ordered ScSb₀.₇₅As₀.₂₅ in #221 by PBEsol (remark: doubtful: differences from other cells or methods may come from unequal k-meshes, smearings or other settings) → heat capacity at constant pressure at 300 K 47.96 J/(mol K), entropy at 298.15 K 68.64 J/(mol K)
Ba2SrO3 in P-3m1 by PBEsol → heat capacity at constant pressure at 300 K 142.56 J/(mol K), entropy at 298.15 K 202.32 J/(mol K), long-wavelength refractive index (mean over directions) 2.046, birefringence (extraordinary less ordinary index) -0.001
BaTa2O6 in P4/mmm by PBEsol → heat capacity at constant pressure at 300 K 181.26 J/(mol K), entropy at 298.15 K 201.06 J/(mol K), long-wavelength refractive index (mean over directions) 2.342, birefringence (extraordinary less ordinary index) -0.035
LiSrP in #63 by PBEsol → heat capacity at constant pressure at 300 K 67.74 J/(mol K), entropy at 298.15 K 87.63 J/(mol K)
half-Heusler magnesium silver antimonide (MgAgSb) by r2SCAN → heat capacity at constant pressure at 300 K 74.64 J/(mol K), entropy at 298.15 K 119.61 J/(mol K)
Ga4S4TeSe in Imm2 by r2SCAN → heat capacity at constant pressure at 300 K 227.2 J/(mol K), entropy at 298.15 K 322.8 J/(mol K)
Li2BaSrP2 in Imm2 by PBEsol → heat capacity at constant pressure at 300 K 137.40 J/(mol K), entropy at 298.15 K 186.84 J/(mol K)